Simulation summary

According to r2SCAN+D3(BJ), AlNiTe2Br2 in P-1 (remark: doubtful: it includes the strain energy of another functional's geometry) has an alloy formation enthalpy from the C2/m parent compounds NiTeBr and AlTeBr of 26.77 meV/atom.